Q: What does r2SCAN+rVV10 give for orthorhombic In2Ge3Sb2 (Pmn2_1)?
A: The unit cell volume is 829.1 Å³ and the number of atoms in the cell is 28.

Q: What does DFT-r2SCAN give for parkerite-type Pd3Bi2Se2?
A: The unit cell volume is 624.4 Å³, the number of atoms in the cell is 28 and the volume per atom is 22.30 Å³.

Q: What does DFT-r2SCAN give for tetragonal zinc beryllium telluride (Zn3BeTe4) (I-42m)?
A: The unit cell volume is 431.5 Å³, the number of formula units Z is 2 and the volume per atom is 26.97 Å³.

Q: What does DFT-r2SCAN give for tetragonal Hg6Tl intermetallic (P4/mmm)?
A: The unit cell volume is 200.4 Å³, the number of atoms in the cell is 7 and the volume per atom is 28.63 Å³.

Task: estimate the DFT-r2SCAN result for wurtzite InSb (P63mc).
Answer: unit cell volume (Z = 2) 140.9 Å³

Task: estimate the DFT-r2SCAN result for Ba3Ru2O7 (I4/mmm).
Answer: unit cell volume (Z = 2) 345.6 Å³ and volume per atom 14.40 Å³

Task: estimate the DFT-r2SCAN result for orthorhombic RuCo5Cu2 intermetallic (Immm).
Answer: unit cell volume (Z = 2) 186.0 Å³

Q: What does DFT-PBEsol give for shandite-type Ni3Sn2S2 (R-3m)?
A: The unit cell volume (hexagonal axes) is 331.9 Å³ and the number of atoms in the cell is 21.